formula; symmetry; theory; volume by the RPA [Å³ per atom]
MgB12H9; C2/m; the RPA on the volume (on r2SCAN's orbitals); 9.06
BeSi2O5; Ccc2; the RPA on the volume (on r2SCAN's orbitals); 11.57